1. In<sub>2</sub>GaAlP<sub>4</sub> (space group P3m1, #156): BEEF-vdW unit cell volume (8 atoms) 190.0 Å³
2. NaScTi<sub>2</sub>O<sub>6</sub> (space group R-3, #148): PBE0 unit-cell volume (hexagonal axes) 399.9 Å³, number of atoms in the cell 30
3. BiCmRu2O7 (space group Imma): r²SCAN unit cell volume (44 atoms) 552.2 Å³
4. marcasite-type RuN<sub>2</sub>: WC volume of the unit cell (6 atoms) 53.58 Å³
5. ScTaPd<sub>2</sub>Pb<sub>2</sub> (space group R3m, #160): PET-OMat-S (machine-learned potential) conventional cell volume (hexagonal axes) 395.7 Å³, number of atoms in the cell 18
6. Sn4CdHg3Se8 (space group R3m): r2SCAN+D3(BJ) unit-cell volume (hexagonal axes) 1445 Å³, number of formula units Z 3
7. Ta<sub>5</sub>W<sub>17</sub>GeBi (space group I4mm, #107): r²SCAN unit cell volume (Z = 2) 821.3 Å³
8. Ag: optB86b-vdW unit cell volume 68.44 Å³, number of atoms in the cell 4, volume per atom 17.11 Å³
9. Pb<sub>2</sub>HgSnS<sub>4</sub> (space group Pmm2, #25): GGA-PBEsol unit-cell volume 190.1 Å³, number of formula units Z 1
10. Y<sub>2</sub>ScAlN<sub>4</sub> (space group P2/m, #10): GGA-PBE unit-cell volume 99.79 Å³, number of formula units Z 1, volume per atom 12.47 Å³
11. Th3Pd2Ge4 (space group C2/m): r²SCAN unit cell volume (Z = 2) 396.0 Å³, volume per atom 22.00 Å³
12. Hf2PtSe3Te3 (space group Cm): HSE06+D3 cell volume V (Z = 2) 478.3 Å³
13. LaY<sub>5</sub>W<sub>4</sub>Sb<sub>2</sub>O<sub>24</sub> (space group P2, #3): GGA-PBEsol unit cell volume (36 atoms) 456.1 Å³
14. AgAl<sub>5</sub> (space group P-3m1, #164): GGA-PBEsol cell volume 97.32 Å³, number of formula units Z 1
15. Fe<sub>2</sub>Ga<sub>2</sub>Ge<sub>3</sub> (space group C222, #21): r²SCAN unit-cell volume 2750 Å³, number of atoms in the cell 154, volume per atom 17.86 Å³
16. YLu3Hf8Zr4 (space group P-6m2): GGA-PBEsol conventional cell volume (Z = 1) 368.6 Å³, volume per atom 23.04 Å³
17. CuHgSe<sub>2</sub> (space group I-42d, #122): r²SCAN unit cell volume 388.3 Å³, number of atoms in the cell 16
18. TiMn (space group P4/nmm, #129): BEEF-vdW (remark: doubtful: it relaxed to a cell whose proportions differ from the given one's by over 8%) cell volume (Z = 2) 54.30 Å³
19. In<sub>4</sub>GaAl<sub>3</sub>P<sub>8</sub> (space group P-4m2, #115): GGA-PBEsol cell volume V (16 atoms) 363.5 Å³
20. FeIn<sub>2</sub>S<sub>4</sub> (space group I-4, #82): HSE06 cell volume (Z = 2) 348.7 Å³
21. TaNbC<sub>2</sub> (space group P4/mmm, #123): GGA-PBEsol volume of the conventional unit cell 43.92 Å³, number of formula units Z 1
22. In2Ga2NSb3 (space group P3m1): GGA-PBEsol volume of the conventional unit cell (8 atoms) 215.5 Å³
23. Sr<sub>4</sub>H<sub>5</sub>F<sub>3</sub> (space group P-43m, #215): LDA unit-cell volume (Z = 1) 184.3 Å³, volume per atom 15.36 Å³
24. CuSbSe (space group Pnma, #62): r²SCAN cell volume 297.6 Å³, number of formula units Z 4, volume per atom 24.80 Å³
25. Rh<sub>2</sub>SF (space group P-6m2, #187): GGA-PBE unit cell volume 64.00 Å³, number of formula units Z 1
26. Y6CrIn2N3 (space group C2/m): MACE-MPA-0 (machine-learned potential) cell volume (Z = 2) 497.7 Å³
27. LiCuO (space group I4/mmm, #139): rigid-ion Morse (force field) cell volume 284.2 Å³, number of atoms in the cell 24
28. Bi<sub>3</sub>SbS<sub>3</sub>Te<sub>3</sub> (space group Cm, #8): PBE+D3 volume of the conventional unit cell (20 atoms) 605.3 Å³
29. PtAu (space group P4/mmm): EAM (force field) unit cell volume (Z = 1) 34.09 Å³
30. Y6Al2O (space group Fm-3m): LDA conventional cell volume (36 atoms) 816.4 Å³
31. Mo<sub>2</sub>BSn (space group P6<sub>3</sub>/mmc, #194): r2SCAN+SOC volume of the unit cell (Z = 2) 120.0 Å³
32. Ge<sub>2</sub>SbAsS<sub>5</sub> (space group P3m1, #156): rev-vdW-DF2 conventional cell volume 190.9 Å³, number of atoms in the cell 9